Calculated properties

At the DFT (r2SCAN) level, Cs2BaZnF6 (Fm-3m) shows an electron band mass of 0.45 mₑ.
According to r²SCAN+rVV10 with HSE06 band edges, carbon replacing antimony in Li2Ba2SbAs (P-6m2) has a no-phonon line energy for hole trapping by the defect in charge state -1 of 0.68 eV, an E_rel (h⁺ capture at q = -1) of 0.39 eV, an average phonon energy ⟨ħω⟩ for hole trapping at a defect of charge -1 of 25 meV, a lower-bound estimate of the Huang–Rhys parameter S for hole trapping in charge state -1 of 15.6 and a classical barrier height Eb for nonradiative h⁺ capture at q = -1 of 0.05 eV.
According to r²SCAN+rVV10 with HSE06 band edges, oxygen replacing selenium in Mg2P2Se6 (R-3) (under the most favorable growth conditions for the defect) (remark: further charges may be stable) has an E_form (EF at midgap) of 1.01 eV.
At the DFT (PBEsol) level, RbKAuAs (P21/m) shows a lowest q = 0 optical phonon frequency ν_opt (minus sign if imaginary) of 44.29 cm⁻¹.
According to r²SCAN+U, Zn(VO)2(PO4)2 (Fdd2) has a principal EFG component Vzz at the Zn site of 5.60 ×10²¹ V/m², a quadrupole asymmetry parameter for zinc of 0.04, a size of the Zn NMR quadrupolar coupling CQ of 16.5 MHz, a highest NQR transition frequency for Zn of 4.95 MHz, a principal EFG component Vzz at the V site of 5.25 ×10²¹ V/m² and a quadrupole asymmetry parameter for vanadium of 0.56.
According to DFT (PBEsol), SrIn5 (P6/mmm) (strained +3.38% in shear between [11-20] and [0001]) has a lowest q = 0 optical phonon frequency ν_opt (minus sign if imaginary) of 34.67 cm⁻¹.
According to DFT (r2SCAN), Ba3NiON2 (P4/mmm) has a magnetization M of 0.00 μB/atom.
According to r²SCAN+rVV10 shifted to the HSE06 gap, Sr3BiP (Pm-3m) has a direct optical absorption coefficient α at λ = 589 nm of 26 per μm and a photovoltaic efficiency limit of a 0.5 μm film from direct optical transitions of 8.5 %.